Computed values

Crystal, Space group, Case, experiment, Functional, Remark, Result
Cd2HgZnS4, R3m, +2% strain applied along the [1-100] axis, -, HSE06, -, lowest ω_opt(Γ) (< 0 if imaginary) 28.67 cm^-1
YMn2Ge2, I4/mmm, -, -, HSE06, -, lowest ω_opt(Γ) (< 0 if imaginary) 120.2 cm^-1
Ga6N3P2As, Pmm2, -, -, MACE-MPA-0 (machine-learned potential), -, lowest ω_opt(Γ) (< 0 if imaginary) 52.47 cm^-1
Mg2Rh2Al, P4/mbm, -, -, SevenNet-l3i5 (machine-learned potential), -, lowest ω_opt(Γ) (< 0 if imaginary) 84.49 cm^-1
CsScS2O8, P-3m1, -, "CsScS2O8 (trigonal, anhydrous alum type, P321): refractive index = 1.56 (single crystal, at 589 nm, in the basal plane)", PBEsol, -, "lowest ω_opt(Γ) (< 0 if imaginary) -71.55 cm^-1; orientationally averaged electronic relative permittivity εr,∞ 2.644; static refractive index n(0) averaged over directions 1.626; Δn (ne − no) -0.049"
Zn3Cd2In2S8, F222, -1.2% equibiaxial strain in (001), -, PET-OMat-S+D3(BJ) (machine-learned potential), -, lowest ω_opt(Γ) (< 0 if imaginary) 39.98 cm^-1
AgCd2AlSe4, I-42m, -, -, PET-OMAD-S (machine-learned potential), -, "lowest ω_opt(Γ) (< 0 if imaginary) 38.10 cm^-1; direction-averaged lattice contribution to the thermal conductivity at room temperature 2.580 W/(m K); basal-plane (⊥ c) lattice thermal conductivity at room temperature 2.621 W/(m K); κL,c(300 K) 2.498 W/(m K); κl,avg (300 K, no isotope scattering) 2.598 W/(m K)"
Mg2Pb2SnS5, R3m, +1.2% strain applied along the [0001] axis, -, r²SCAN, -, lowest ω_opt(Γ) (< 0 if imaginary) 33.34 cm^-1
alpha-RbN3, -, -, -, PBEsol, -, "lowest ω_opt(Γ) (< 0 if imaginary) 69.55 cm^-1; orientationally averaged electronic relative permittivity εr,∞ 2.598; static refractive index n(0) averaged over directions 1.612; Δn (ne − no) -0.212"
Ga3ScO6, R-3, -, -, r²SCAN, -, "lowest ω_opt(Γ) (< 0 if imaginary) 67.79 cm^-1; orientationally averaged electronic relative permittivity εr,∞ 4.213; static refractive index n(0) averaged over directions 2.053; Δn (ne − no) -0.030"
CaBiAsO6, P312, -, -, MACE-MPA-0 (machine-learned potential), -, lowest ω_opt(Γ) (< 0 if imaginary) 106.1 cm^-1
Sc2MoAl2Ga, C2/m, +5.4% [010]/[100] shear strain, -, PBEsol, -, lowest ω_opt(Γ) (< 0 if imaginary) 121.3 cm^-1
RaSrSTe, R3m, +1% strain applied along the [0001] axis, -, PBEsol, -, "lowest ω_opt(Γ) (< 0 if imaginary) 66.89 cm^-1; orientationally averaged electronic relative permittivity εr,∞ 5.689; static refractive index n(0) averaged over directions 2.385; Δn (ne − no) 0.002"
TaNb5S6, P-31m, +2% biaxial strain in the (0001) plane, -, MACE-MPA-0 (machine-learned potential), -, lowest ω_opt(Γ) (< 0 if imaginary) -73.47 cm^-1
HfNiGe2, P4/nmm, -, -, HSE06, -, lowest ω_opt(Γ) (< 0 if imaginary) 89.99 cm^-1
TiMnTe4, P-3m1, at p = 2 GPa, -, r2SCAN+rVV10, -, lowest ω_opt(Γ) (< 0 if imaginary) 28.97 cm^-1
Hg3SSe2, P3m1, -, -, Stillinger-Weber (force field), -, lowest ω_opt(Γ) (< 0 if imaginary) 23.01 cm^-1
K2CdCl2Br2, I4/mmm, -, -, HSE06, -, lowest ω_opt(Γ) (< 0 if imaginary) 29.82 cm^-1
Sr3Sc2O6, I4/mmm, -, -, r²SCAN, -, "lowest ω_opt(Γ) (< 0 if imaginary) 68.71 cm^-1; orientationally averaged electronic relative permittivity εr,∞ 3.735; static refractive index n(0) averaged over directions 1.933; Δn (ne − no) -0.009"
Al4PSb3, P3m1, -, -, PET-OMat-S (machine-learned potential), -, lowest ω_opt(Γ) (< 0 if imaginary) 41.27 cm^-1
CaCu2SiS4, I-42m, -, -, PBEsol, -, "lowest ω_opt(Γ) (< 0 if imaginary) 57.31 cm^-1; orientationally averaged electronic relative permittivity εr,∞ 7.069; static refractive index n(0) averaged over directions 2.659"
InAlGa2S6, Cm, -, -, r²SCAN, -, lowest ω_opt(Γ) (< 0 if imaginary) 26.24 cm^-1
CaNi3Al2, P6/mmm, at p = 4 GPa, -, SevenNet-l3i5 (machine-learned potential), -, lowest ω_opt(Γ) (< 0 if imaginary) 12.82 cm^-1
Mn2Sn, I4/mmm, -, -, PBEsol, -, lowest ω_opt(Γ) (< 0 if imaginary) 177.3 cm^-1
BAl2N3, Cc, -2% equibiaxial strain in (100), -, r²SCAN, -, "lowest ω_opt(Γ) (< 0 if imaginary) 256.1 cm^-1; orientationally averaged electronic relative permittivity εr,∞ 4.452; static refractive index n(0) averaged over directions 2.110"
Ti5Te, Cmmm, -, -, SG4, -, lowest ω_opt(Γ) (< 0 if imaginary) 131.8 cm^-1
TiWS2Se2, P-3m1, at p = 6 GPa, -, HSE06+D3(BJ), -, lowest ω_opt(Γ) (< 0 if imaginary) 62.00 cm^-1
NaAg4Cl5, I4/mmm, "+1.5% uniaxial strain along [001], other dimensions held", -, GFN1-xTB (tight binding), -, lowest ω_opt(Γ) (< 0 if imaginary) 16.16 cm^-1
Mg3RhGa2, Immm, -, -, HSEsol, doubtful: it relaxed to a cell whose proportions differ from the given one's by over 8%, lowest ω_opt(Γ) (< 0 if imaginary) 73.38 cm^-1
Sr2Pd2Ag, Immm, +2.25% [010]/[100] shear strain, -, PBEsol, -, lowest ω_opt(Γ) (< 0 if imaginary) 71.25 cm^-1
Sn3SeS5, P3m1, +0.75% equibiaxial strain in (0001), -, PET-MAD-S 1.6+D3(BJ) (machine-learned potential), -, lowest ω_opt(Γ) (< 0 if imaginary) 24.01 cm^-1
AgIn2PSe2, I-4m2, +1% equibiaxial strain in (001), -, r²SCAN, -, lowest ω_opt(Γ) (< 0 if imaginary) 30.63 cm^-1